HSE06 run on Cs3NiCl7 (space group P4/mbm) finished: calculated band gap = 1.80 eV
r²SCAN with spin–orbit coupling run on alpha-B2O3 (space group P3121), holes (remark: The holes are so heavy that they may hop rather than move in bands, which the calculation assumes) finished: Seebeck coefficient at 600 K (doping 1e+18 per cm³) = 904 μV/K, Seebeck coefficient at 600 K (doping 1e+19 per cm³) = 706 μV/K, Seebeck coefficient at 600 K (doping 1e+20 per cm³) = 508 μV/K, Seebeck coefficient at 600 K (doping 1e+21 per cm³) = 311 μV/K
HSE06 with spin–orbit coupling run on CaCd2As2 (space group P-3m1), electrons finished: highest power factor over relaxation time (300 K) = 2.6 ×10¹⁰ W/(m K² s), highest power factor over relaxation time (600 K) = 9.9 ×10¹⁰ W/(m K² s), highest power factor over relaxation time (900 K) = 25 ×10¹⁰ W/(m K² s)
r²SCAN+rVV10 run on cubic CaS (100) covered by hexagonal AgCoO2 (0001) finished: work of separation = 1.14 J/m², shortest distance across = 2.31 Å, interface dipole = 2.44 eV
r2SCAN run on Ca4PtN (space group C2/c) finished: absorption of a small sphere in water (400 to 700 nm) = 28 μm²/μm³, absorption of a small sphere in water (700 to 1350 nm) = 13 μm²/μm³
r2SCAN run on CuAu-I-type MnNi finished: lowest optical phonon at the zone centre (negative if imaginary) = 255.6 cm⁻¹
r2SCAN run on pentlandite-type Co8RhS8 (remark: without LO-TO splitting) finished: highest zone-center phonon = 451 cm⁻¹
r²SCAN+rVV10 run on ZnMoTeO6(001) surface (space group P21212) finished: surface ionization energy = 8.13 eV
GW (G0W0 from r²SCAN) run on Ga(NH3)F3 (space group Aem2) finished: calculated least direct gap = 10.01 eV, quasiparticle weight at valence top = 0.82, quasiparticle weight at conduction bottom = 0.88, calculated band gap with spin-orbit coupling = 9.92 eV, calculated least direct gap with spin-orbit coupling = 10.01 eV
r2SCAN run on BaIr2Al9 (space group P6/mmm) finished: plasma frequency = 3.27 eV, rms Fermi velocity = 8.00 ×10⁵ m/s, resistivity times mean free path = 37.5 ×10⁻¹⁶ Ω m², lowest plasma frequency = 2.78 eV, highest plasma frequency = 4.07 eV, resistivity times mean free path along best axis = 26.0 ×10⁻¹⁶ Ω m²
r²SCAN+DMFT at 600 K with a fixed double counting, paramagnetic run on Mn3Fe3Si2B (space group P-62m), double counting: fixed, bands: r2scan, kelvin: 600 finished: paramagnet's gap by DMFT = 0.0 eV, lasting local moment by DMFT = 1.45 μB, instantaneous local moment by DMFT = 2.35 μB
r2SCAN run on Sc8C3S4F (space group R-3m) finished: mean Bader basin volume (Sc) = 10.2 Å³, mean Bader basin volume (C) = 18.4 Å³, mean Bader basin volume (S) = 23.5 Å³, mean Bader basin volume (F) = 13.2 Å³
HSE06 run on N40O20Si40 glass, V_O, site-averaged (remark: this method failed its lab check in oxides; a learned potential made the glass) finished: transition level below conduction band (+2/0) = 3.82 eV
r2SCAN run on CuGeAs2 (space group I-42d) finished: absorption of a small sphere in water (400 to 700 nm) = 15 μm²/μm³, absorption of a small sphere in water (700 to 1350 nm) = 13 μm²/μm³
r²SCAN+rVV10 run on C5H3CuIN3S (space group P21/c) finished: gap slope with pressure = -32.0 meV/GPa, calculated gap slope with log volume = 0.34 eV, calculated least direct gap slope with log volume = 0.15 eV, hydrostatic bulk modulus = 10.5 GPa
r²SCAN+rVV10 run on C8H7BrO2 (space group P21) finished: calculated band gap = 3.01 eV